When β-Cu5O8Se2Cl2 is calculated with DFT (r2SCAN), the gap slope with pressure is 13.0 meV/GPa, the calculated gap slope with log volume is -0.45 eV, the log moment slope with log volume is 0.02 and the hydrostatic bulk modulus is 34.3 GPa.
We ran DFT (r2SCAN) on ScGaO3 [P63cm] and found that its gap slope with pressure is 31.2 meV/GPa, its calculated gap slope with log volume is -6.16 eV, its calculated least direct gap slope with log volume is -7.60 eV and its hydrostatic bulk modulus is 198 GPa.
When MnMg3K4F12 [Im-3m] is calculated with r²SCAN+U, the gap slope with pressure is 6.5 meV/GPa, the calculated gap slope with log volume is -0.49 eV, the log moment slope with log volume is 0.00 and the hydrostatic bulk modulus is 76.1 GPa.
When Ca2SrS3 [P-3m1] is calculated with DFT (r2SCAN), the gap slope with pressure is -37.7 meV/GPa, the calculated gap slope with log volume is 2.18 eV, the calculated least direct gap slope with log volume is 1.69 eV and the hydrostatic bulk modulus is 58.0 GPa.
We ran DFT (r2SCAN) on Ga2Co2Mg [P4/m] and found that its gap slope with pressure is -21.5 meV/GPa, its calculated gap slope with log volume is 2.49 eV, its calculated least direct gap slope with log volume is 1.76 eV, its log moment slope with log volume is 2.01 and its hydrostatic bulk modulus is 116 GPa.
When Cu2Na2Si4O11 [P-1] is calculated with DFT (r2SCAN), the gap slope with pressure is 9.6 meV/GPa, the calculated gap slope with log volume is -0.47 eV, the calculated least direct gap slope with log volume is -0.15 eV, the log moment slope with log volume is -0.06 and the hydrostatic bulk modulus is 49.0 GPa.
We ran r²SCAN+U on La2FeSbO7 [Imma] and found that its gap slope with pressure is 8.1 meV/GPa, its calculated gap slope with log volume is -1.39 eV, its calculated least direct gap slope with log volume is -1.14 eV, its log moment slope with log volume is 0.03 and its hydrostatic bulk modulus is 171 GPa.
When FeCuAgO4 [C2/m] is calculated with r²SCAN+U, the gap slope with pressure is -13.3 meV/GPa, the calculated gap slope with log volume is 1.48 eV, the calculated least direct gap slope with log volume is 1.19 eV, the log moment slope with log volume is 0.12 and the hydrostatic bulk modulus is 111 GPa.
When KH3FPO4 [P2_1/c] is calculated with DFT (r2SCAN), the gap slope with pressure is 196 meV/GPa, the calculated gap slope with log volume is -3.66 eV, the calculated least direct gap slope with log volume is -3.85 eV and the hydrostatic bulk modulus is 18.7 GPa.
We ran DFT (r2SCAN) on PdCuRbF5 [Pnma] and found that its gap slope with pressure is -38.7 meV/GPa, its calculated gap slope with log volume is 1.20 eV, its calculated least direct gap slope with log volume is 1.20 eV, its log moment slope with log volume is -0.05 and its hydrostatic bulk modulus is 31.1 GPa.
We ran r²SCAN+rVV10 on C26H30Cl2F2N4O2Pd [P-1] and found that its gap slope with pressure is -10.8 meV/GPa, its calculated gap slope with log volume is 0.13 eV, its calculated least direct gap slope with log volume is 0.05 eV and its hydrostatic bulk modulus is 11.8 GPa.
When Cd4Te3Se [Pmm2] is calculated with r²SCAN+rVV10, the gap slope with pressure is 55.3 meV/GPa, the calculated gap slope with log volume is -2.49 eV, the calculated least direct gap slope with log volume is -2.49 eV and the hydrostatic bulk modulus is 45.0 GPa.
When C10H18MnN2O8 [P2_1/c] is calculated with r²SCAN+rVV10, the gap slope with pressure is -158 meV/GPa, the calculated gap slope with log volume is 2.74 eV, the calculated least direct gap slope with log volume is 2.76 eV, the log moment slope with log volume is 0.01 and the hydrostatic bulk modulus is 17.3 GPa.
When Nd4Ge3S12 [R3c] is calculated with DFT (r2SCAN) (remark: 4f levels left out), the gap slope with pressure is -9.7 meV/GPa, the calculated gap slope with log volume is 0.54 eV, the calculated least direct gap slope with log volume is -0.12 eV and the hydrostatic bulk modulus is 55.5 GPa.
When TiFeAsO6 [P-31c] is calculated with r²SCAN+U, the gap slope with pressure is 14.1 meV/GPa, the calculated gap slope with log volume is -2.76 eV, the calculated least direct gap slope with log volume is -3.09 eV, the log moment slope with log volume is 0.02 and the hydrostatic bulk modulus is 196 GPa.
We ran r²SCAN+rVV10 on Ag2SrBaSb2 [P-3m1] and found that its gap slope with pressure is -24.0 meV/GPa, its calculated gap slope with log volume is 1.07 eV and its hydrostatic bulk modulus is 44.5 GPa.
We ran DFT (r2SCAN) on ScYSi4CN6 [P6_3mc] and found that its gap slope with pressure is 1.1 meV/GPa, its calculated gap slope with log volume is -0.21 eV, its calculated least direct gap slope with log volume is -0.21 eV and its hydrostatic bulk modulus is 185 GPa.
When C12H14I6N2 [P-1] is calculated with r²SCAN+rVV10, the gap slope with pressure is -70.8 meV/GPa, the calculated gap slope with log volume is 0.77 eV, the calculated least direct gap slope with log volume is 0.52 eV and the hydrostatic bulk modulus is 10.9 GPa.
When IrSi3P3 [P2_1] is calculated with DFT (r2SCAN), the gap slope with pressure is 7.2 meV/GPa, the calculated gap slope with log volume is -1.04 eV, the calculated least direct gap slope with log volume is -1.37 eV and the hydrostatic bulk modulus is 144 GPa.
We ran r²SCAN+U on MnSrF6 [R-3] and found that its gap slope with pressure is -29.5 meV/GPa, its calculated gap slope with log volume is 0.48 eV, its calculated least direct gap slope with log volume is 0.13 eV, its log moment slope with log volume is 0.01 and its hydrostatic bulk modulus is 16.1 GPa.
We ran r²SCAN+U on Ta2NiO6 [P4_2/mnm] and found that its gap slope with pressure is 16.2 meV/GPa, its calculated gap slope with log volume is -3.38 eV, its calculated least direct gap slope with log volume is -4.19 eV, its log moment slope with log volume is 0.06 and its hydrostatic bulk modulus is 209 GPa.
When K2SmMoO4(PO4) [Ibca] is calculated with DFT (r2SCAN) (remark: 4f levels left out), the gap slope with pressure is 7.2 meV/GPa, the calculated gap slope with log volume is -0.40 eV, the calculated least direct gap slope with log volume is -0.40 eV and the hydrostatic bulk modulus is 55.2 GPa.
When Ge3TeSe2 [P3m1] is calculated with r²SCAN+rVV10, the gap slope with pressure is -3.5 meV/GPa, the calculated gap slope with log volume is 0.12 eV, the calculated least direct gap slope with log volume is 3.27 eV and the hydrostatic bulk modulus is 34.3 GPa.
We ran r²SCAN+U+rVV10 on CrInF3 [C2/m] and found that its gap slope with pressure is -137 meV/GPa, its calculated gap slope with log volume is 3.50 eV, its log moment slope with log volume is 0.04 and its hydrostatic bulk modulus is 25.6 GPa.